{"compound": "Ca2PtRhO6", "space_group": "C2/m, monoclinic", "system": "(001) surface plane, top layer CaO, then O, from the bulk band edges", "method": "r²SCAN", "surface electron affinity [eV]": 3.40}
{"compound": "Al2B4As3PSb2", "space_group": "Cm", "system": "+3% uniaxial strain along [010]", "method": "HSE", "lattice constant a [Å]": 19.22, "lattice constant b [Å]": 3.778, "lattice constant c [Å]": 6.310, "density [g/cm³]": 4.564, "mean distance to the nearest neighbour [Å]": 2.170, "shortest distance from Sb to its first shell of neighbours [Å]": 2.247}
{"compound": "CuAuGe", "space_group": "P4/nmm, tetragonal", "method": "r²SCAN", "elastic constant (C11) [GPa]": 128, "elastic constant (C12) [GPa]": 99.4, "elastic constant (C13) [GPa]": 95.5, "elastic constant (C33) [GPa]": 193, "elastic constant (C44) [GPa]": 10.3, "elastic constant (C66) [GPa]": 24.6}
{"compound": "cubic inverse perovskite Ca3SiO", "method": "r²SCAN", "energy above hull [meV/atom]": 0.0, "cohesive energy [eV/atom]": 4.39, "density [g/cm³]": 2.64}
{"compound": "ReSi2O3(PO4)3", "space_group": "P-1, triclinic", "method": "r²SCAN", "energy above hull [meV/atom]": 0.0, "cohesive energy [eV/atom]": 5.68, "density [g/cm³]": 3.40, "formation energy with spin-orbit coupling [eV/atom]": -2.361}
{"compound": "Sc6GeTe2Se3", "space_group": "C2/m, monoclinic", "method": "r²SCAN", "wavelength (dip in reflectance) [nm]": 390, "reflectance (dip in reflectance) [%]": 27}
{"compound": "Dy2SiAt2", "space_group": "R-3m, rhombohedral", "method": "r²SCAN+rVV10 shifted to the HSE06 gap", "remark": "4f levels left out", "computed onset above band gap [eV]": 0.47, "onset of direct absorption at 10 per μm [eV]": 0.88, "efficiency of an ideal solar cell 0.5 μm thick by direct absorption [%]": 5.8}
{"compound": "LaPt2Ga", "space_group": "Pnma, orthorhombic", "method": "r²SCAN", "states at the Fermi level [per eV per atom]": 0.54}
{"compound": "Li6Ho(BO3)3", "space_group": "P21/c, monoclinic", "system": "antisite Li on the Ho sublattice, growth conditions most conducive to defect formation", "method": "r²SCAN with HSE06 band edges", "remark": "further charges may be stable", "formation energy with Fermi level at valence band top (charge -1) [eV]": 4.29, "formation energy with Fermi level at valence band top (charge -2) [eV]": 6.89}
{"compound": "Bi2WO6", "space_group": "Aea2, orthorhombic", "system": "negative charge carriers (e⁻)", "method": "r²SCAN with spin–orbit coupling", "Seebeck coefficient at 900 K (doping 1e+18 per cm³) [μV/K]": -674, "Seebeck coefficient at 900 K (doping 1e+19 per cm³) [μV/K]": -476, "Seebeck coefficient at 900 K (doping 1e+20 per cm³) [μV/K]": -279, "Seebeck coefficient at 900 K (doping 1e+21 per cm³) [μV/K]": -96}
{"compound": "La3BiN", "space_group": "Pm-3m, cubic", "method": "r²SCAN+rVV10", "plasma frequency [eV]": 4.83, "rms Fermi velocity [×10⁵ m/s]": 5.42, "resistivity times mean free path [×10⁻¹⁶ Ω m²]": 12.0}
{"compound": "Sc2ZrCo", "space_group": "Cmcm, orthorhombic", "method": "r²SCAN", "energy of formation [eV per atom]": -0.12}
{"compound": "W2IrCo", "space_group": "P4/mmm", "method": "GGA-PBEsol", "lowest optical phonon at the zone centre (negative if imaginary) [cm⁻¹]": 115.5, "resistivity from phonons at 300 K (in the basal plane) [μΩ cm]": 9.315, "resistivity from phonons at 300 K (along c) [μΩ cm]": 13.46, "electron-phonon coupling constant λ": 0.347, "electrons' mean free path at 300 K [nm]": 9.095}
{"compound": "TeSe", "space_group": "P1", "method": "diffusion Monte Carlo on cohesion (with LDA's fixed nodes)", "cohesive energy by diffusion Monte Carlo [eV per atom]": 2.49}
{"compound": "Sr2AgRhO6", "space_group": "P21/c, monoclinic", "method": "r²SCAN", "site moments (Ag) [μB]": 0.51, "site moments (Rh) [μB]": 1.18}
{"compound": "LuScMn2Ru2Ge4", "space_group": "C222, orthorhombic", "method": "PBEsol+DMFT", "largest lasting moment of a d shell in the paramagnet [μB]": 2.875, "largest instantaneous moment of a d shell [μB]": 3.176}